Task: estimate the hybrid DFT (HSE06) result for Pd$_3$Rh (Cmmm).
Answer: DOS near E$_F$ (about ±0.2 eV) 1.052 states/eV per atom, mean Fermi velocity ⟨v$_F$⟩ 3.599 10⁵ m/s, shear modulus (VRH average) 70.91 GPa, Hill-averaged Young's modulus 190.6 GPa, Poisson's ratio (Hill) 0.344 and polycrystalline longitudinal sound velocity 4.969 km s⁻¹